{"compound": "WZ InP", "method": "PET-MAD-S 1.6 (machine-learned potential)", "volume of the unit cell [Å³]": 102.9, "number of atoms in the cell": 4}
{"compound": "ordered Hf₀.₅Ti₀.₅O₂", "space_group": "C2/m", "method": "DFT-PBEsol", "volume of the unit cell [Å³]": 301.0, "number of atoms in the cell": 24}
{"compound": "HgAlSbS", "space_group": "R3m", "method": "PET-OMat-S (machine-learned potential)", "volume of the unit cell (hexagonal axes) [Å³]": 344.7, "number of atoms in the cell": 12}
{"compound": "BaPdZn₂Si", "space_group": "I4mm", "method": "PET-OMat-S (machine-learned potential)", "volume of the unit cell [Å³]": 213.0, "number of formula units Z": 2}
{"compound": "Rb₂AlF₆", "space_group": "P3̄m1", "method": "DFT-r2SCAN", "volume of the unit cell [Å³]": 138.0, "number of atoms in the cell": 9}
{"compound": "FeCoNiPt", "space_group": "Imm2", "method": "EAM (force field)", "volume of the unit cell (16 atoms) [Å³]": 188.4}
{"compound": "C15 TaV₂", "method": "PET-OMat-S (machine-learned potential)", "volume of the unit cell (24 atoms) [Å³]": 363.2}
{"compound": "Mg₂GeSe₄", "space_group": "C2", "method": "PET-OMat-S (machine-learned potential)", "volume of the unit cell (Z = 2) [Å³]": 377.6}
{"compound": "Tl₃TaTeS₃", "space_group": "R3m", "method": "r²SCAN+rVV10", "volume of the unit cell (hexagonal axes, 24 atoms) [Å³]": 728.4}
{"compound": "CuSnO₂", "space_group": "P4mm", "method": "rev-vdW-DF2", "volume of the unit cell [Å³]": 64.02, "number of atoms in the cell": 4, "volume per atom [Å³]": 16.01}
{"compound": "CdSnS", "space_group": "P3m1", "method": "DFT-r2SCAN", "volume of the unit cell [Å³]": 71.70, "number of formula units Z": 1}
{"compound": "TaNbP₂", "space_group": "P6̄m2", "method": "vdW-DF-C09", "volume of the unit cell [Å³]": 62.82, "number of formula units Z": 1}
{"compound": "Cu2Sn2P3Sb", "space_group": "C2", "method": "DFT-PBEsol", "volume of the unit cell (16 atoms) [Å³]": 359.8}
{"compound": "Cd₂Zn₃SSe₄", "space_group": "Cm", "method": "DFT-r2SCAN", "volume of the unit cell [Å³]": 486.3, "number of formula units Z": 2}
{"compound": "Mo4C", "space_group": "P21", "method": "DFT-r2SCAN", "volume of the unit cell [Å³]": 277.0, "number of formula units Z": 4, "volume per atom [Å³]": 13.85}
{"compound": "Ta₂NbN₃", "space_group": "P6̄", "method": "DFT-PBEsol", "volume of the unit cell [Å³]": 67.38, "number of formula units Z": 1}
{"compound": "W₂Ru₅Ni", "space_group": "Amm2", "method": "PET-MAD-S 1.6 (machine-learned potential)", "volume of the unit cell [Å³]": 218.4, "number of atoms in the cell": 16}
{"compound": "MnFeNi₄Cu₂N₂", "space_group": "I4/mmm", "method": "DFT-PBEsol", "remark": "not the ground state", "volume of the unit cell (20 atoms) [Å³]": 204.7}
{"compound": "Ca2PbS3", "space_group": "Cmcm", "method": "r²SCAN+rVV10", "volume of the unit cell [Å³]": 578.9, "number of formula units Z": 4}
{"compound": "GeO₂", "space_group": "C2/m", "method": "r²SCAN+rVV10", "volume of the unit cell [Å³]": 174.3, "number of atoms in the cell": 18}
{"compound": "SrPd₂AuZn₂", "space_group": "Cmmm", "method": "DFT-r2SCAN", "volume of the unit cell (12 atoms) [Å³]": 224.5, "volume per atom [Å³]": 18.71}
{"compound": "dhcp Pd", "method": "r²SCAN+rVV10", "volume of the unit cell (4 atoms) [Å³]": 58.95}
{"compound": "La₂Fe₄AsPN₂", "space_group": "Amm2", "method": "DFT-PBEsol", "remark": "doubtful: it relaxed to a cell whose proportions differ from the given one's by over 8%", "volume of the unit cell [Å³]": 270.4, "number of formula units Z": 2, "volume per atom [Å³]": 13.52}
{"compound": "La2MoO6", "space_group": "I41/acd", "method": "DFT-r2SCAN", "volume of the unit cell (Z = 8) [Å³]": 1081}
{"compound": "AgFeOSe", "space_group": "R3m", "method": "DFT-PBE", "volume of the unit cell (hexagonal axes) [Å³]": 181.9, "number of formula units Z": 3, "volume per atom [Å³]": 15.16}
{"compound": "ZrTaSi₂", "space_group": "P2₁/m", "method": "WC", "volume of the unit cell (8 atoms) [Å³]": 129.3}
{"compound": "Ta4CuIrAl4", "space_group": "Amm2", "method": "PET-OMat-S (machine-learned potential)", "volume of the unit cell [Å³]": 318.0, "number of atoms in the cell": 20}
{"compound": "In2GaBSb2As2", "space_group": "Pmm2", "method": "HISS", "volume of the unit cell [Å³]": 202.1, "number of atoms in the cell": 8, "volume per atom [Å³]": 25.27}
{"compound": "Zr₄C₂TeSe", "space_group": "P6̄m2", "method": "N12", "volume of the unit cell [Å³]": 131.9, "number of formula units Z": 1}
{"compound": "Ba₄Sr₂Lu₃Bi₃O₁₈", "space_group": "Cm", "method": "DFT-r2SCAN", "volume of the unit cell (Z = 2) [Å³]": 912.0, "volume per atom [Å³]": 15.20}
{"compound": "Lu₂Mo₄O₁₅", "space_group": "P2₁/c", "method": "DFT-r2SCAN", "volume of the unit cell (42 atoms) [Å³]": 646.8}
{"compound": "In₃NAs₂", "space_group": "P3m1", "method": "revTPSS", "volume of the unit cell [Å³]": 143.5, "number of atoms in the cell": 6}